First-principles data

[r2SCAN meta-GGA] BaTiSiO5 (Cc): magnetization M = 0.00 μB per atom